{"compound": "ZnPtMg", "space_group": "P-62m", "method": "r²SCAN", "interband ε2 (0.5 eV)": 77, "interband ε2 (0.75 eV)": 47, "interband ε2 (1 eV)": 37, "interband ε2 (1.25 eV)": 34, "interband ε2 (1.5 eV)": 24, "interband ε2 (2 eV)": 13}
{"compound": "Rh3Pt3Zn2", "space_group": "Pmmm", "method": "r²SCAN", "interband ε2 (3 eV)": 11, "interband ε2 (5 eV)": 5.5}
{"compound": "Zn2TiHf", "space_group": "P4/mmm", "method": "r²SCAN", "interband ε2 (0.5 eV)": 29, "interband ε2 (0.75 eV)": 22, "interband ε2 (1 eV)": 25, "interband ε2 (1.25 eV)": 28, "interband ε2 (1.5 eV)": 24, "interband ε2 (2 eV)": 17}
{"compound": "PtInAl", "space_group": "Pnma", "method": "r²SCAN", "interband ε2 (0.5 eV)": 92, "interband ε2 (0.75 eV)": 64, "interband ε2 (1 eV)": 43, "interband ε2 (1.25 eV)": 30, "interband ε2 (1.5 eV)": 21, "interband ε2 (2 eV)": 16}
{"compound": "La3Y2", "space_group": "R-3m", "method": "r²SCAN", "interband ε2 (3 eV)": 9.2, "interband ε2 (5 eV)": 3.0}
{"compound": "AlZn5Mg6", "space_group": "Cmmm", "method": "r²SCAN", "interband ε2 (3 eV)": 7.5, "interband ε2 (5 eV)": 1.2}
{"compound": "Mg4NiBi", "space_group": "C2/c", "method": "r²SCAN", "interband ε2 (0.5 eV)": 36, "interband ε2 (0.75 eV)": 31, "interband ε2 (1 eV)": 31, "interband ε2 (1.25 eV)": 29, "interband ε2 (1.5 eV)": 28, "interband ε2 (2 eV)": 24}
{"compound": "RuNiCr2", "space_group": "I4/mmm", "method": "r²SCAN", "interband ε2 (0.5 eV)": 122, "interband ε2 (0.75 eV)": 68, "interband ε2 (1 eV)": 53, "interband ε2 (1.25 eV)": 48, "interband ε2 (1.5 eV)": 37, "interband ε2 (2 eV)": 30}
{"compound": "AuEu2Ge3", "space_group": "Fmmm", "method": "r²SCAN", "interband ε2 (0.5 eV)": 36, "interband ε2 (0.75 eV)": 26, "interband ε2 (1 eV)": 25, "interband ε2 (1.25 eV)": 19, "interband ε2 (1.5 eV)": 15, "interband ε2 (2 eV)": 18}
{"compound": "Pd6Au2Sb", "space_group": "C2/m", "method": "r²SCAN", "interband ε2 (0.5 eV)": 100, "interband ε2 (0.75 eV)": 82, "interband ε2 (1 eV)": 53, "interband ε2 (1.25 eV)": 38, "interband ε2 (1.5 eV)": 29, "interband ε2 (2 eV)": 19}
{"compound": "C14 Laves phase KAu2", "space_group": "P63/mmc", "method": "r²SCAN", "interband ε2 (3 eV)": 8.5, "interband ε2 (5 eV)": 3.8}
{"compound": "Nb10Si7", "space_group": "P-31m", "method": "r²SCAN", "interband ε2 (3 eV)": 16, "interband ε2 (5 eV)": 12}
{"compound": "Cu7Cr", "space_group": "Fm-3m", "method": "r²SCAN", "interband ε2 (3 eV)": 9.2, "interband ε2 (5 eV)": 5.5}
{"compound": "AlMgSc", "space_group": "P63/mmc", "method": "r²SCAN", "interband ε2 (0.5 eV)": 36, "interband ε2 (0.75 eV)": 29, "interband ε2 (1 eV)": 27, "interband ε2 (1.25 eV)": 33, "interband ε2 (1.5 eV)": 29, "interband ε2 (2 eV)": 23}
{"compound": "Al4Rh3", "space_group": "R-3m", "method": "r²SCAN", "interband ε2 (3 eV)": 6.9, "interband ε2 (5 eV)": 7.7}
{"compound": "NiPtZnIn", "space_group": "F-43m", "method": "r²SCAN", "interband ε2 (3 eV)": 9.2, "interband ε2 (5 eV)": 11}
{"compound": "La2AuAl6Si4", "space_group": "R-3m", "method": "r²SCAN", "interband ε2 (3 eV)": 18, "interband ε2 (5 eV)": 9.0}
{"compound": "Co2NiCu", "space_group": "R-3m", "method": "r²SCAN", "interband ε2 (0.5 eV)": 49, "interband ε2 (0.75 eV)": 28, "interband ε2 (1 eV)": 27, "interband ε2 (1.25 eV)": 26, "interband ε2 (1.5 eV)": 26, "interband ε2 (2 eV)": 20}
{"compound": "Ag2LaSr", "space_group": "P4/mmm", "method": "r²SCAN", "interband ε2 (3 eV)": 7.0, "interband ε2 (5 eV)": 4.8}
{"compound": "AuAg3Pd4", "space_group": "I4/mmm", "method": "r²SCAN", "interband ε2 (3 eV)": 11, "interband ε2 (5 eV)": 4.7}
{"compound": "Sc5RuAl2", "space_group": "Pbam", "method": "r²SCAN", "interband ε2 (0.5 eV)": 62, "interband ε2 (0.75 eV)": 44, "interband ε2 (1 eV)": 33, "interband ε2 (1.25 eV)": 29, "interband ε2 (1.5 eV)": 26, "interband ε2 (2 eV)": 19}
{"compound": "Pt2CaO6", "space_group": "P-31m", "method": "r²SCAN", "interband ε2 (3 eV)": 2.3, "interband ε2 (5 eV)": 4.8}
{"compound": "Zr5ZnSb2", "space_group": "I4/mcm", "method": "r²SCAN", "interband ε2 (3 eV)": 10, "interband ε2 (5 eV)": 8.8}
{"compound": "Zr4CS5", "space_group": "C2/m", "method": "r²SCAN", "interband ε2 (3 eV)": 7.9, "interband ε2 (5 eV)": 7.0}
{"compound": "Pt2BaSi2", "space_group": "Fddd", "method": "r²SCAN", "interband ε2 (0.5 eV)": 73, "interband ε2 (0.75 eV)": 44, "interband ε2 (1 eV)": 32, "interband ε2 (1.25 eV)": 22, "interband ε2 (1.5 eV)": 16, "interband ε2 (2 eV)": 12}
{"compound": "Ca2MgIr2", "space_group": "Immm", "method": "r²SCAN", "interband ε2 (3 eV)": 9.0, "interband ε2 (5 eV)": 4.9}
{"compound": "Sn4Ir2Ni", "space_group": "R-3m", "method": "r²SCAN", "interband ε2 (0.5 eV)": 52, "interband ε2 (0.75 eV)": 48, "interband ε2 (1 eV)": 36, "interband ε2 (1.25 eV)": 23, "interband ε2 (1.5 eV)": 17, "interband ε2 (2 eV)": 16}
{"compound": "HfZr2AuN", "space_group": "P4/mmm", "method": "r²SCAN", "interband ε2 (0.5 eV)": 4.0, "interband ε2 (0.75 eV)": 17, "interband ε2 (1 eV)": 29, "interband ε2 (1.25 eV)": 20, "interband ε2 (1.5 eV)": 17, "interband ε2 (2 eV)": 22}
{"compound": "NaTeI4", "space_group": "I-4m2", "method": "r2SCAN+rVV10", "interband ε2 (0.5 eV)": 5.7, "interband ε2 (0.75 eV)": 1.8, "interband ε2 (1 eV)": 4.0, "interband ε2 (1.25 eV)": 5.0, "interband ε2 (1.5 eV)": 4.3, "interband ε2 (2 eV)": 2.5}
{"compound": "BiGa", "space_group": "Fm-3m", "method": "r2SCAN+rVV10", "interband ε2 (0.5 eV)": 65, "interband ε2 (0.75 eV)": 11, "interband ε2 (1 eV)": 37, "interband ε2 (1.25 eV)": 85, "interband ε2 (1.5 eV)": 34, "interband ε2 (2 eV)": 14}
{"compound": "PtIrRh4Ni2", "space_group": "P4/mmm", "method": "r²SCAN", "interband ε2 (3 eV)": 15, "interband ε2 (5 eV)": 5.2}
{"compound": "AgPd6Rh", "space_group": "P4/mmm", "method": "r²SCAN", "interband ε2 (3 eV)": 9.9, "interband ε2 (5 eV)": 4.9}